With LDA, we obtain for TaWS2Se2 in P-3m1 a unit-cell volume of 227.9 Å³ and a number of formula units Z of 2. With r²SCAN+rVV10, we obtain for AlCr2O6Y in R3, #146 a volume of the unit cell (hexagonal axes, Z = 3) of 308.8 Å³ and a volume per atom of 10.29 Å³. Calculations on B2Al2PSb2As in C2 with r2SCAN yield a unit cell volume of 319.1 Å³ and a number of atoms in the cell of 16. Calculations on Cs2NiRh2S4 in Fmmm, #69 with PBEsol yield a unit cell volume of 882.0 Å³ and a number of formula units Z of 4. With r2SCAN, we obtain for IrS3Sc in R-3, #148 a unit cell volume (hexagonal axes) of 557.1 Å³, a number of formula units Z of 6 and a volume per atom of 18.57 Å³. Calculations on AgBiIP in R3m, #160 with r2SCAN yield a cell volume V (hexagonal axes) of 328.5 Å³ and a number of atoms in the cell of 12. Calculations on AlCMo2 MAX phase with r2SCAN yield a volume of the unit cell of 105.7 Å³, a number of atoms in the cell of 8 and a volume per atom of 13.21 Å³. Calculations on LaNiMn2N3 in P4/nmm with r2SCAN yield a unit-cell volume (Z = 2) of 172.5 Å³. With PET-OMAD-S (machine-learned potential), we obtain for K4Mg4P3Sb in I4mm, #107 a unit cell volume of 631.1 Å³ and a number of atoms in the cell of 24. With r2SCAN, we obtain for AgInSb2 in Pmm2, #25 a cell volume (Z = 1) of 97.80 Å³. With HSE06, we obtain for CaTl2Br4 in C2/m a unit cell volume (14 atoms) of 512.6 Å³. With r2SCAN, we obtain for infinite-layer LaNiO2 a volume of the unit cell of 52.56 Å³, a number of formula units Z of 1 and a volume per atom of 13.14 Å³. Calculations on MoSiTa in P-62m, #189 with PET-OMat-S (machine-learned potential) yield a conventional cell volume of 138.9 Å³ and a number of formula units Z of 3. Calculations on quartz-type GeO2 with r2SCAN yield a volume of the conventional unit cell of 122.2 Å³, a number of formula units Z of 3 and a volume per atom of 13.58 Å³. Calculations on In2Se4Te in P-1, #2 with r²SCAN+rVV10 yield a unit cell volume (Z = 1) of 192.8 Å³. With MACE-MPA-0 (machine-learned potential), we obtain for tetragonal SrHfO3 in I4/mcm a volume of the unit cell of 278.9 Å³, a number of formula units Z of 4 and a volume per atom of 13.94 Å³. Calculations on PdRh in P-6m2, #187 with PBEsol yield a unit cell volume of 28.14 Å³ and a number of atoms in the cell of 2. Calculations on Pd2HgTe3 in P-3m1 with optB88-vdW yield a unit cell volume of 305.8 Å³ and a number of formula units Z of 2. With SevenNet-l3i5+D3(BJ) (machine-learned potential), we obtain for S3Sb2 in Pnma, #62 a unit cell volume (Z = 4) of 467.6 Å³ and a volume per atom of 23.38 Å³. Calculations on AlAuHf in Amm2, #38 with MACE-MPA-0 (machine-learned potential) yield a unit cell volume of 109.2 Å³ and a number of formula units Z of 2. Calculations on Co4Fe2NiRu3 in Pm, #6 with PBEsol yield a conventional cell volume of 113.9 Å³ and a number of atoms in the cell of 10. Calculations on BGa4Sb5 in Imm2, #44 with r²SCAN+rVV10 yield a unit cell volume (20 atoms) of 521.6 Å³. Calculations on CoHfSi in Pnma, #62 with PBEsol yield a volume of the unit cell of 168.5 Å³ and a number of formula units Z of 4. With r2SCAN, we obtain for B6GaMn22 in Fm-3m, #225 a cell volume V (Z = 4) of 1283 Å³ and a volume per atom of 11.06 Å³.